Ir3Ge7(110)/BeSe(110) stack
functional: r²SCAN+rVV10
remark: this method failed a lab check: work of separation
ideal work of separation: 0.703 J m-2

AgGaTe2(110)/AgAlTe2(110) stack, lattice match 4
functional: r²SCAN+rVV10
work of separation W_sep: 0.33 J m-2
distance between the closest film and substrate atoms: 2.48 Å
dipole-induced energy shift at the interface: -0.06 eV

CoTe (2L)
functional: r²SCAN+rVV10
remark: this method failed a lab check: work of separation
W_sep: 0.346 J m-2

Fm-3m Pt(110) on Pnma Ni2Ge(100)
functional: r²SCAN+rVV10
ideal work of separation: 4.30 J m-2
shortest nearest-neighbor distance across the interface: 2.41 Å
contact potential difference (CPD): 0.571 eV

TiAl3(001)/TiSi2(001) (Cmcm) stack, lattice match 3
functional: r²SCAN+rVV10
ideal work of separation: 3.17 J m-2
shortest nearest-neighbor distance across the interface: 2.42 Å
contact potential difference (CPD): -0.246 eV

Ag(111)/graphite-structured C(0001)
functional: r²SCAN+rVV10
remark: this method failed its lab check
ideal work of separation: 0.48 J m-2
Wad (capped at 2γ_metal): 0.48 J m-2
contact angle: 128 deg
lab value: Ag on C (graphite): work of adhesion = 0.255 J/m² (1253 K, liquid metal, wetting angle)

YB12(110)/HfSe3(001) stack
functional: r²SCAN+rVV10
remark: this method failed a lab check: work of separation
ideal work of separation: 1.18 J m-2

F-43m InAs(111)A on R-3m Bi2Te2Se(0001)
functional: r²SCAN+rVV10
ideal work of separation: 0.38 J m-2
shortest nearest-neighbor distance across the interface: 3.20 Å

InGaO3(0001)/CaCN2(11-20) stack
functional: r²SCAN+rVV10
ideal work of separation: 1.01 J m-2
shortest nearest-neighbor distance across the interface: 1.92 Å
dipole-induced potential shift at the interface: 3.59 eV

TaN(10-10) (P-6m2)/α-W(100) stack
functional: r²SCAN+rVV10
ideal work of separation: 3.72 J m-2
shortest nearest-neighbor distance across the interface: 2.03 Å
contact potential difference (CPD): 1.12 eV

Pm-3m NdZn(100) on F-43m GaP(100)
functional: r²SCAN+rVV10
remark: this method failed a lab check: work of separation
ideal work of separation: 2.80 J m-2

Pd(001)/LiTaO3(10−10)
functional: r²SCAN+rVV10
remark: this method failed a lab check: a work of adhesion's change between two substrates
ideal work of separation: 1.17 J m-2
Wad (capped at 2γ_metal): 1.17 J m-2
contact angle: 116 deg